Task: estimate the r²SCAN+SOC result for tetragonal Ni12CrSi3 [P4/mmm].
Answer: spin magnetization 0.12 T

Q: What does r²SCAN+SOC give for tetragonal Pt2RhCo [P4/mmm]?
A: The spin magnetization is 0.66 T.

Task: estimate the r²SCAN+SOC result for trigonal AlCo8Nb3 [P3m1].
Answer: spin magnetization 1.03 T

Task: estimate the r²SCAN+SOC result for orthorhombic NiCoFe14 [Cmmm].
Answer: spin magnetization 2.50 T

Task: estimate the r²SCAN+SOC result for tetragonal Ni9MnHf2 [P4/mmm].
Answer: spin magnetization 0.45 T

Task: estimate the r²SCAN+SOC result for rhombohedral VRbCs2F6 [R-3m].
Answer: spin magnetization 0.12 T

Q: What does r²SCAN+SOC give for monoclinic GaNi6Fe2 [C2/m]?
A: The spin magnetization is 1.11 T.

Task: estimate the r²SCAN+SOC result for tetragonal Ni2KS2 [I4/mmm].
Answer: spin magnetization 0.36 T

Task: estimate the r²SCAN+SOC result for monoclinic CrBi2Tl3Se6 [C2/m].
Answer: spin magnetization 0.11 T

Task: estimate the r²SCAN+SOC result for orthorhombic Ni3Co5 [Cmmm].
Answer: spin magnetization 1.56 T

Task: estimate the r²SCAN+SOC result for V3NiRu4 [I4/mmm].
Answer: spin magnetization 0.07 T

Task: estimate the r²SCAN+SOC result for Zr6CoPd [I4/mmm].
Answer: spin magnetization 0.06 T

Q: What does r²SCAN+SOC give for Co2IrPd [R-3m]?
A: The spin magnetization is 1.08 T.

Q: What does r²SCAN+SOC give for tetragonal Ir2CoScB [P4/mmm]?
A: The spin magnetization is 0.26 T.

Q: What does r²SCAN+SOC give for YZr3Co8 [R3m]?
A: The spin magnetization is 0.51 T.

Q: What does r²SCAN+SOC give for orthorhombic InAu4Ti [Pmmm]?
A: The spin magnetization is 0.09 T.